Computed values

Zn2Hg2Se3Te [C2, no. 5] was studied in r²SCAN, where its cell volume V equals 436.1 Å³, its number of formula units Z equals 2 and its volume per atom equals 27.26 Å³. Within MACE-MPA-0 (machine-learned potential), GaCo4 [I4/m, no. 87] is found to have a cell volume V of 114.6 Å³ and a number of formula units Z of 2. Within MACE-MPA-0 (machine-learned potential), AlGeN2 [P63/mmc, no. 194] is found to have a cell volume V of 94.96 Å³ and a number of atoms in the cell of 8. ZrHfCa2O6 [C2/m, no. 12] was studied in HSE06, where its cell volume V (20 atoms) equals 251.1 Å³ and its volume per atom equals 12.55 Å³. SnGe6C [P3m1] was studied in PET-OMat-S (machine-learned potential), where its cell volume V equals 175.5 Å³, its number of formula units Z equals 1 and its volume per atom equals 21.94 Å³. NpCaRb2O4 [P2/m, no. 10] was studied in r²SCAN+U, where its cell volume V equals 141.1 Å³ and its number of atoms in the cell equals 8. Within PBE, TaCu3Se4 [P-43m, no. 215] is found to have a cell volume V (8 atoms) of 188.6 Å³ and a volume per atom of 23.58 Å³. Within PBE+D3, CsKH2F4 [I422] is found to have a cell volume V (16 atoms) of 275.7 Å³ and a volume per atom of 17.23 Å³. Within revPBE, alpha-CaSiN2 is found to have a cell volume V (64 atoms) of 804.5 Å³. Within MACE-MPA-0+D3(BJ) (machine-learned potential), CaSrAs4O8 [Cm, no. 8] is found to have a cell volume V of 461.2 Å³ and a number of formula units Z of 2. Within PET-OMat-S (machine-learned potential), Bi2PtPdTm2 [P-4m2, no. 115] is found to have a cell volume V of 149.7 Å³ and a number of formula units Z of 1. CdMgSe2 [R3m, no. 160] was studied in HISS+SOC, where its cell volume V (hexagonal axes) equals 655.7 Å³ and its number of formula units Z equals 6. MgBaH2O2At2 [Cm, no. 8] was studied in PBEsol, where its cell volume V (Z = 2) equals 372.8 Å³. Within r²SCAN, TiBaO [I4/mmm, no. 139] is found to have a cell volume V (Z = 12) of 715.3 Å³. Within MACE-MPA-0 (machine-learned potential), PbTe [P63/mmc] is found to have a cell volume V of 143.1 Å³ and a number of atoms in the cell of 4. Pb4CaSe3S2 [Cm, no. 8] was studied in PBEsol, where its cell volume V equals 536.3 Å³ and its number of formula units Z equals 2. Ba2PtNi3 [R-3m] was studied in r²SCAN+SOC, where its cell volume V (hexagonal axes, Z = 3) equals 336.9 Å³. TiCuAl3 [P3m1] was studied in optB88-vdW, where its cell volume V equals 84.27 Å³ and its number of atoms in the cell equals 5. Within r²SCAN, YGe5 [Cmcm, no. 63] is found to have a cell volume V (Z = 4) of 488.9 Å³. Within r²SCAN, AlGa2P3 [C2, no. 5] is found to have a cell volume V (Z = 4) of 487.7 Å³. Within PET-OMat-S (machine-learned potential), GeSi3 [P3m1, no. 156] is found to have a cell volume V of 84.59 Å³ and a number of formula units Z of 1. Within rev-vdW-DF2, Pb2GeSi9 [P3m1, no. 156] is found to have a cell volume V of 281.7 Å³, a number of formula units Z of 1 and a volume per atom of 23.47 Å³. Within r²SCAN0, CsLiSO4 [P63] is found to have a cell volume V (14 atoms) of 225.4 Å³. Within LDA, Pb2HfZrS6 [Pmc21] is found to have a cell volume V of 442.9 Å³ and a number of formula units Z of 2.